[r²SCAN] Zr2SiO6 in P-1, triclinic: enthalpy of formation = -3.5 eV/atom
[HSE] Ba3Mg2Zn in P4/mmm: softest optical mode frequency at q = 0 (negative if unstable) = 47.83 cm^-1
[r2SCAN+rVV10 with HSE06 band edges] PtOF2 in Pca21, Ni on Pt's site, in equilibrium with the phases into which the crystal would decompose (remark: further charges may be stable): formation energy in the 0 charge state with the Fermi level at the valence band maximum = 3.28 eV, formation energy in the -1 charge state with the Fermi level at the valence band maximum = 4.36 eV, formation energy in the -2 charge state with the Fermi level at the valence band maximum = 6.57 eV
[r²SCAN] HfZrO4 in Pc, Ti on Hf's site next to Y on Hf's site, an ordered alloy (remark: the host may rearrange around Ti_Hf–Y_Hf(+1)): binding energy E_b for (Ti_Hf–Y_Hf)⁺¹ formed from Ti_Hf⁺¹ + Y_Hf⁰ (positive means attraction) = 0.21 eV
[GLLB-SC] MgTiSe3 in R-3, rhombohedral: CBM effective mass = 1.12 m_0
[r2SCAN + spin-orbit coupling] Sr2Ti3O8 in C2/m, monoclinic, free holes: maximum PF/τ at 300 K = 13 ×10¹⁰ W/(m K² s), maximum PF/τ at 600 K = 23 ×10¹⁰ W/(m K² s), maximum PF/τ at 900 K = 27 ×10¹⁰ W/(m K² s)
[r2SCAN+rVV10] BaSe2 in C2/c, monoclinic, absolute temperature 300 K: cubic anharmonic force as a percentage of the harmonic force at classical thermal displacements = 28, percentage contribution of four-phonon processes to the scattering of heat-carrying phonons = 11, percentage of κ_lat carried by phonon coherences = 6
[r2SCAN+rVV10] Cs2Ce2MgSe6 in C2/m, monoclinic: energy above hull (E_hull) = 68 meV/atom, cohesive energy = 4.27 eV/atom, ρ = 4.61 g/cm^3
[r2SCAN + spin-orbit coupling] NaBa3TaO6 in R-3c, rhombohedral, conduction-band electrons: thermopower at 600 K for a doping level of 1e+18 cm⁻³ = -682 μV/K, thermopower at 600 K for a doping level of 1e+19 cm⁻³ = -484 μV/K, thermopower at 600 K for a doping level of 1e+20 cm⁻³ = -288 μV/K, thermopower at 600 K for a doping level of 1e+21 cm⁻³ = -104 μV/K
[r2SCAN+U] FeAlO3 in Pnma, orthorhombic: energy above hull (E_hull) = 74 meV/atom, ρ = 4.89 g/cm^3
[r2SCAN+D3(BJ)] SnGe3S4Se2Te2 in Cm: mean nearest-neighbour (NN) distance of germanium for a coordination number of 6 = 2.682 Å, mean nearest-neighbour (NN) distance of tin for a coordination number of 6 = 2.668 Å
[r2SCAN+rVV10] RbHgPuSe3 in Cmcm: mean Bader atomic volume of rubidium = 28.3 Å3, mean Bader atomic volume of mercury = 24.2 Å3, mean Bader atomic volume of plutonium = 21.3 Å3, mean Bader atomic volume of selenium = 35.5 Å3
[r²SCAN] La3NiPd2Sn3 in P-62m, hexagonal: R at λ = 450 nm = 50 %, R at λ = 550 nm = 49 %, R at λ = 633 nm = 51 %, R at λ = 650 nm = 52 %
[r2SCAN+rVV10] P63/mmc C(0001) on Fm-3m LiF(100) (remark: this method failed a lab check: work of separation): W_sep = 0.297 J m-2
[r²SCAN] Np2Zr2O5Se2 in I4/mmm, tetragonal: VB effective density of states at 300 K = 2.1e+20 cm^-3, energy separation to the next valence band of the same spin = 0.05 eV, depth of the opposite-spin valence-band top below the VBM = 1.25 eV
[r2SCAN+rVV10] C22H14N2 in P-1, triclinic: avg. Bader charge (C) = 0.05 e, avg. Bader charge (N) = -1.29 e
[CCSD(T) embedded in RPA+] ordered In0.5Ga0.5As, migration of the oxygen interstitial, ordered zinc-blende, charge state 0 (remark: The program warned of gap_may_close; The region's orbitals weren't clearly set apart from the rest in both structures, so the two regions may not be alike): migration energy barrier E_m within the (0 0 1) plane = 1.54 eV
[r²SCAN] HoMn2Ge2 in I4/mmm (remark: metallic, and in good metals electrons carry most of the heat): Pugh's ductility index (B/G) = 1.72, longitudinal wave speed c_L = 4.44 km/s, shear wave velocity = 2.54 km/s, v_m = 2.82 km/s, Debye temperature θ_D = 321 K, κ_L,min = 0.78 W/mK
[r2SCAN + spin-orbit coupling] LaInGeS4 in P2_1, monoclinic: number density of carriers of each sign without doping at 900 K = 4.2e+15 cm^-3
[r²SCAN] MgS in F-43m, cubic: average second-order on-site IFC of Mg atoms = 113 N/m, average second-order on-site IFC of S atoms = 127 N/m
[PBEsol+SOC] MnGaP2O8 in C2, monoclinic: largest single-site spin moment (m_max) = 3.522 μ_B, largest single-atom μ_orb (magnitude) = 0.007 μ_B
[DFT-LDA] MnPtAu2 in P4/mmm, tetragonal (remark: not the ground state): enthalpy of formation = 0.0 eV/atom
[PBEsol+DMFT] CoSn4 in Ccce, orthorhombic: largest long-lived d-shell local moment in the paramagnetic state = 0.186 μ_B, maximum instantaneous local moment of a d shell = 1.356 μ_B, mass enhancement m*/m = 1.202
[r2SCAN with HSE06 band edges] Cu2CdGeSe2S2 in C2, monoclinic, Co_Cu center (remark: further charges may be stable): (+1/0) donor level above the valence band = 0.90 eV, (+1/0) donor level below the conduction band = 0.30 eV
[HSE] rhombohedral Bi in R-3m, -0.8% biaxial strain in the (11-20) plane: calculated band gap E_g = 0.0 eV [measured: unstrained Bi (R-3m): smallest direct gap = 0.01 eV (semimetal, gap at L point, approximate)]
[r2SCAN+rVV10] La4PSeS2 in P2/m: C44 = 66.5 GPa, C55 = 66.2 GPa, C66 = 47.0 GPa, C15 = -27.6 GPa, C25 = 27.3 GPa, C35 = 0.2 GPa
[r²SCAN] Ca4PtAg3 in P4/mmm, tetragonal: shortest Ca–Pt bond length = 3.03 Å, shortest Ca–Ag bond length = 3.17 Å
[GGA-PBEsol] BaPdBiO6 in P312 (remark: without LO-TO splitting): highest-frequency Γ mode without LO–TO splitting = 592 cm^-1
[r2SCAN + spin-orbit coupling] Sn3TeSeS in P2_1/m, monoclinic (remark: The undoped crystal's own electrons and holes change the coefficient by 10 μV/K or more up to 10¹⁹ per cm³ at 600 K and up to 10¹⁹ at 900 K, and the second set's often at heavier doping and lower temperature too. Those values, of which some even have their sign reversed, hang on the gap, and on giving electrons and holes the same relaxation time. r2SCAN usually makes a gap too narrow. HSE06 gives these bands a gap of 0.54 eV): intrinsic electrical conductivity divided by the relaxation time at 300 K = 0.0017 ×10¹⁸ per Ω m s, intrinsic electrical conductivity divided by the relaxation time at 600 K = 0.16 ×10¹⁸ per Ω m s, intrinsic electrical conductivity divided by the relaxation time at 900 K = 0.92 ×10¹⁸ per Ω m s
[r2SCAN+rVV10] amorphous Ge14Sb19Te20S47 (remark: a learned potential made the glass): mass density = 4.132 g/cm^3, Young's modulus of elasticity = 19.5 GPa, mean coordination number (MCN) = 2.50, average bond length = 2.461 Å, formation energy = -0.177 eV/atom
[r2SCAN with HSE06 band edges] MgGe2O5 in P-1, triclinic, Li_Mg center, under the most favorable growth conditions for the defect (remark: further charges may be stable): formation energy (E_F = E_g/2) = 0.60 eV
[HSE06+BSE] Ca2OS in R-3m, rhombohedral: binding energy of the first direct exciton = 0.463 eV, excitation energy of the lowest-lying bright excitonic state = 3.680 eV, 589 nm refractive index with excitonic contributions included = 2.267